Ba3Mg2Cu2Sb4 [P-3m1]
functional: r2SCAN+rVV10
vib. free energy (50 K): 22 meV per atom
vib. free energy (100 K): 15 meV per atom
vib. free energy (200 K): -11 meV per atom
vib. free energy (298 K): -49 meV per atom
vib. free energy (600 K): -208 meV per atom
vib. free energy (1000 K): -480 meV per atom

Zr₅Sn₄ [P6₃/mcm, no. 193]
functional: r2SCAN
vib. free energy (50 K): 26 meV per atom
vib. free energy (100 K): 22 meV per atom
vib. free energy (200 K): 1 meV per atom
vib. free energy (298 K): -31 meV per atom
vib. free energy (600 K): -173 meV per atom
vib. free energy (1000 K): -422 meV per atom

Sr₄LaO(BO₃)₃ [Cm, no. 8]
functional: r2SCAN
vib. free energy (50 K): 79 meV per atom
vib. free energy (100 K): 77 meV per atom
vib. free energy (200 K): 66 meV per atom
vib. free energy (298 K): 47 meV per atom
vib. free energy (600 K): -44 meV per atom
vib. free energy (1000 K): -217 meV per atom

β-HfMo2O8 [C2/c]
functional: r2SCAN
vib. free energy (50 K): 75 meV per atom
vib. free energy (100 K): 73 meV per atom
vib. free energy (200 K): 64 meV per atom
vib. free energy (298 K): 47 meV per atom
vib. free energy (600 K): -37 meV per atom
vib. free energy (1000 K): -203 meV per atom

NiScON [P4/mmm]
functional: r2SCAN
vib. free energy (50 K): 63 meV per atom
vib. free energy (100 K): 62 meV per atom
vib. free energy (200 K): 54 meV per atom
vib. free energy (298 K): 39 meV per atom
vib. free energy (600 K): -45 meV per atom
vib. free energy (1000 K): -213 meV per atom

Sr₂Mn₃O₈ [C2/m, no. 12]
functional: r2SCAN+U
vib. free energy (50 K): 70 meV per atom
vib. free energy (100 K): 69 meV per atom
vib. free energy (200 K): 62 meV per atom
vib. free energy (298 K): 47 meV per atom
vib. free energy (600 K): -32 meV per atom
vib. free energy (1000 K): -192 meV per atom

CdCl2 [R-3m]
functional: r2SCAN+rVV10
vib. free energy (50 K): 27 meV per atom
vib. free energy (100 K): 21 meV per atom
vib. free energy (200 K): -1 meV per atom
vib. free energy (298 K): -35 meV per atom
vib. free energy (600 K): -182 meV per atom
vib. free energy (1000 K): -437 meV per atom

CoGaCrO₄ [P4₁22, no. 91]
functional: r2SCAN+U
vib. free energy (50 K): 72 meV per atom
vib. free energy (100 K): 71 meV per atom
vib. free energy (200 K): 65 meV per atom
vib. free energy (298 K): 51 meV per atom
vib. free energy (600 K): -24 meV per atom
vib. free energy (1000 K): -179 meV per atom

baddeleyite-type TiO₂ [P2₁/c, no. 14]
functional: r2SCAN
vib. free energy (50 K): 77 meV per atom
vib. free energy (100 K): 77 meV per atom
vib. free energy (200 K): 72 meV per atom
vib. free energy (298 K): 60 meV per atom
vib. free energy (600 K): -9 meV per atom
vib. free energy (1000 K): -155 meV per atom

BiMgO₂F [P4mm, no. 99]
functional: r2SCAN+rVV10
vib. free energy (50 K): 58 meV per atom
vib. free energy (100 K): 56 meV per atom
vib. free energy (200 K): 44 meV per atom
vib. free energy (298 K): 24 meV per atom
vib. free energy (600 K): -74 meV per atom
vib. free energy (1000 K): -260 meV per atom

Lu₁₅ScO₂₄ [C2, no. 5]
functional: r2SCAN
vib. free energy (50 K): 59 meV per atom
vib. free energy (100 K): 57 meV per atom
vib. free energy (200 K): 46 meV per atom
vib. free energy (298 K): 28 meV per atom
vib. free energy (600 K): -67 meV per atom
vib. free energy (1000 K): -248 meV per atom

BaCuAsS₄ [I-4, no. 82]
functional: r2SCAN+rVV10
vib. free energy (50 K): 34 meV per atom
vib. free energy (100 K): 29 meV per atom
vib. free energy (200 K): 8 meV per atom
vib. free energy (298 K): -23 meV per atom
vib. free energy (600 K): -161 meV per atom
vib. free energy (1000 K): -402 meV per atom

Cu₃AsSe₃S [Cm, no. 8]
functional: r2SCAN
vib. free energy (50 K): 28 meV per atom
vib. free energy (100 K): 23 meV per atom
vib. free energy (200 K): 1 meV per atom
vib. free energy (298 K): -31 meV per atom
vib. free energy (600 K): -175 meV per atom
vib. free energy (1000 K): -425 meV per atom

orthorhombic Sb₂O₃ [Pccn, no. 56]
functional: r2SCAN
vib. free energy (50 K): 57 meV per atom
vib. free energy (100 K): 53 meV per atom
vib. free energy (200 K): 39 meV per atom
vib. free energy (298 K): 16 meV per atom
vib. free energy (600 K): -90 meV per atom
vib. free energy (1000 K): -288 meV per atom

CuInSe₂ [P3m1, no. 156]
functional: r2SCAN+rVV10
vib. free energy (50 K): 23 meV per atom
vib. free energy (100 K): 17 meV per atom
vib. free energy (298 K): -46 meV per atom
vib. free energy (600 K): -203 meV per atom
vib. free energy (1000 K): -472 meV per atom

TlSe-type KInS₂ [I4/mcm, no. 140]
functional: r2SCAN
vib. free energy (50 K): 31 meV per atom
vib. free energy (100 K): 26 meV per atom
vib. free energy (200 K): 5 meV per atom
vib. free energy (298 K): -26 meV per atom
vib. free energy (600 K): -165 meV per atom
vib. free energy (1000 K): -409 meV per atom

Zn₂SiS₄ [I-42m, no. 121]
functional: r2SCAN
vib. free energy (50 K): 47 meV per atom
vib. free energy (100 K): 44 meV per atom
vib. free energy (200 K): 30 meV per atom
vib. free energy (298 K): 7 meV per atom
vib. free energy (600 K): -104 meV per atom
vib. free energy (1000 K): -308 meV per atom

TaPd₅Cu₂ [I4/mmm, no. 139]
functional: r2SCAN
vib. free energy (50 K): 27 meV per atom
vib. free energy (100 K): 23 meV per atom
vib. free energy (200 K): 3 meV per atom
vib. free energy (298 K): -29 meV per atom
vib. free energy (600 K): -169 meV per atom
vib. free energy (1000 K): -415 meV per atom

Ag₂Sc₂TiS₆ [P-31m, no. 162]
functional: r2SCAN
vib. free energy (50 K): 35 meV per atom
vib. free energy (100 K): 31 meV per atom
vib. free energy (200 K): 13 meV per atom
vib. free energy (298 K): -15 meV per atom
vib. free energy (600 K): -145 meV per atom
vib. free energy (1000 K): -375 meV per atom

Ru₅Si₃ [Pbam, no. 55]
functional: r2SCAN
vib. free energy (50 K): 42 meV per atom
vib. free energy (100 K): 40 meV per atom
vib. free energy (200 K): 26 meV per atom
vib. free energy (298 K): 3 meV per atom
vib. free energy (600 K): -109 meV per atom
vib. free energy (1000 K): -317 meV per atom

W₂C [Pbcn, no. 60]
functional: r2SCAN
vib. free energy (50 K): 59 meV per atom
vib. free energy (100 K): 56 meV per atom
vib. free energy (200 K): 42 meV per atom
vib. free energy (298 K): 19 meV per atom
vib. free energy (600 K): -87 meV per atom
vib. free energy (1000 K): -283 meV per atom

CaAl₂SiN₄ [Pmn2₁, no. 31]
functional: r2SCAN
vib. free energy (50 K): 93 meV per atom
vib. free energy (100 K): 92 meV per atom
vib. free energy (200 K): 88 meV per atom
vib. free energy (298 K): 79 meV per atom
vib. free energy (600 K): 19 meV per atom
vib. free energy (1000 K): -112 meV per atom

YRu₄Sn₆ [I-42m, no. 121]
functional: r2SCAN
vib. free energy (50 K): 26 meV per atom
vib. free energy (100 K): 22 meV per atom
vib. free energy (200 K): 0.0 meV per atom
vib. free energy (298 K): -33 meV per atom
vib. free energy (600 K): -179 meV per atom
vib. free energy (1000 K): -431 meV per atom

Sc₂S₃ [R-3, no. 148]
functional: r2SCAN
vib. free energy (50 K): 42 meV per atom
vib. free energy (100 K): 40 meV per atom
vib. free energy (200 K): 27 meV per atom
vib. free energy (298 K): 5 meV per atom
vib. free energy (600 K): -105 meV per atom
vib. free energy (1000 K): -309 meV per atom